First-principles data

Calculations on ordered Al$_{0.75}$In$_{0.25}$Se in Pm$\bar{3}$m, #221 with optB88-vdW (remark: without LO-TO splitting) yield a highest zone-center phonon of 169 cm-1.
With r²SCAN, we obtain for Ru$_2$La$_2$Si in C2/c, #15 an interband ε2 (0.5 eV) of 43, an interband ε2 (0.75 eV) of 31, an interband ε2 (1 eV) of 29, an interband ε2 (1.25 eV) of 31, an interband ε2 (1.5 eV) of 28 and an interband ε2 (2 eV) of 25.
With r²SCAN+rVV10, we obtain for Bi$_{12}$Ir$_4$Ca in Im$\bar{3}$, #204 a field gradient Vzz (Ca) of 0.00 ×10²¹ V/m², a field gradient Vzz (Bi) of -31.6 ×10²¹ V/m², a field gradient's asymmetry (Bi) of 0.37, a quadrupole coupling size (Bi) of 322 MHz and a highest NQR line (Bi) of 53.1 MHz.
With r²SCAN, we obtain for USm$_2$S$_5$ in Pnma, #62 a shear modulus of 42.6 GPa, a Young's modulus of 108 GPa, a Poisson ratio of 0.27, a density of 6.50 g/cm³, a hydrostatic bulk modulus of 78.3 GPa and a universal anisotropy index of 0.09.
With r²SCAN, we obtain for TiBi$_2$O$_5$ in Cmc2$_1$, #36 a depth of the self-trapped electron's level of 0.89 eV, an electron self-trapping energy of 0.14 eV and a depth of the level of an electron self-trapped on Ti of 0.89 eV.
Calculations on ScBaNaBr$_6$ in P$\bar{3}$1c, #163 with r²SCAN+rVV10 yield a quadrupole coupling size (Ba) of 0.887 MHz, a highest NQR line (Ba) of 0.443 MHz, a field gradient Vzz (Sc) of -0.23 ×10²¹ V/m², a field gradient's asymmetry (Sc) of 0.00, a quadrupole coupling size (Sc) of 1.22 MHz and a highest NQR line (Sc) of 0.261 MHz.
With r²SCAN, we obtain for the Ga 2p core level of CuPt-ordered Ga$_{0.5}$Al$_{0.5}$As (reference: gallium, in space group 64) a binding energy from the valence band top of 1116.51 eV, a binding energy shift of 0.11 eV, an initial state part of the shift of -0.52 eV and a screening part of the shift of 0.63 eV.
Calculations on zinc-blende ZnS with HSE06 yield a complexity factor of the holes in HSE06 of 2.2, a hole mass in HSE06, in the lightest direction of 0.87 mₑ, a hole mass in HSE06, in the heaviest direction of 0.87 mₑ, a least vertical distance from the holes' band to the next, near its edge, in HSE06 of 0.00 eV, an assured complexity factor of the holes in HSE06 of 2.2 and an assured density-of-states mass of the holes in HSE06 of 1.49 mₑ.
With HSE06 + SOC, we obtain for ThCr2Si2-type Zn$_2$BaP$_2$ a undoped Seebeck coefficient (300 K) of -151 μV/K, a undoped Seebeck coefficient (600 K) of -128 μV/K and a undoped Seebeck coefficient (900 K) of -107 μV/K.
Calculations on AgYS$_2$ in C2, #5 with PBE0 yield a calculated band gap of 2.91 eV.
Calculations on Ti2Ni2GeSb in I-42d with r²SCAN yield a mean Bader basin volume (Ti) of 10.8 Å³, a mean Bader basin volume (Ni) of 15.2 Å³, a mean Bader basin volume (Ge) of 19.9 Å³ and a mean Bader basin volume (Sb) of 24.3 Å³.
With r²SCAN+rVV10, we obtain for ordered Ba$_{0.5}$Ca$_{0.5}$LaSe$_2$ in P2/m, #10 an elastic constant (C11) of 102 GPa, an elastic constant (C12) of 31.5 GPa, an elastic constant (C13) of 46.4 GPa, an elastic constant (C22) of 100 GPa, an elastic constant (C23) of 45.6 GPa and an elastic constant (C33) of 85.3 GPa.
Calculations on TlKSe$_3$ in Cmc2$_1$, #36 with r²SCAN+rVV10 shifted to the HSE06 gap yield a refractive index at 589 nm (along a) of 3.97, a refractive index at 589 nm (along b) of 2.90 and a refractive index at 589 nm (along c) of 3.40.
Calculations on AgAlSiS4 in I-4 (at 300 K) with r²SCAN yield a lattice thermal conductivity (a) of 2.8 W/(m K), a lattice thermal conductivity (b) of 2.8 W/(m K) and a lattice thermal conductivity (c) of 2.7 W/(m K).
With r²SCAN shifted to the HSE06 gap, we obtain for AgMg3(CO3)4 in C2 a calculated onset above band gap of 0.00 eV, an onset of direct absorption at 10 per μm of 1.50 eV, a direct absorption at 589 nm of 9.1 per μm and an efficiency of an ideal solar cell 0.5 μm thick by direct absorption of 32.2 %.
With r²SCAN with HSE06 band edges, we obtain for Cl on O's site in delafossite CuInO2 in R-3m (in the growth that favours it most) a formation energy with Fermi level at valence band top (charge +1) of 1.50 eV, a formation energy with Fermi level at valence band top (charge 0) of 3.08 eV and a formation energy with Fermi level at valence band top (charge -1) of 5.10 eV.